DFT results

With vdW-DF2, we obtain for monoclinic SiSe (C2/m, monoclinic) a cell volume of 227.8 Å³, a number of formula units Z of 4 and a volume per atom of 28.48 Å³.